| Crystal | Symmetry | Theory | Cell volume V [Å³] | Number of formula units Z | Volume per atom [Å³] |
|---|---|---|---|---|---|
| orthorhombic Ni2Pt | Immm | DFT-PBEsol | 72.49 | 2 | 12.08 |